Simulation summary

## AgInTe$_4$Zn$_2$ [I-42m, no. 121]
r2SCAN+rVV10 and r2SCAN results
remark: signs depend on the cell's orientation
e14 coefficient: 0.01 C/m²
e36 coefficient: 0.00 C/m²

## DyRbTe$_3$Zn [Cmcm, no. 63]
r2SCAN+rVV10 results
11 component of the elastic stiffness tensor in Voigt notation: 61.2 GPa
12 component of the elastic stiffness tensor in Voigt notation: 14.2 GPa
13 component of the elastic stiffness tensor in Voigt notation: 9.5 GPa
22 component of the elastic stiffness tensor in Voigt notation: 28.3 GPa
23 component of the elastic stiffness tensor in Voigt notation: 10.2 GPa
33 component of the elastic stiffness tensor in Voigt notation: 70.5 GPa

## Br$_8$Ca$_2$MnSr [P2/m, no. 10]
r2SCAN+U+rVV10 results
conduction-band effective mass: 4.60 mₑ

## W2B3 [Imm2]
r2SCAN results
absorptive part of the interband relative permittivity at 0.5 eV: 35
absorptive part of the interband relative permittivity at 0.75 eV: 41
absorptive part of the interband relative permittivity at 1 eV: 41
absorptive part of the interband relative permittivity at 1.25 eV: 29
absorptive part of the interband relative permittivity at 1.5 eV: 22
absorptive part of the interband relative permittivity at 2 eV: 22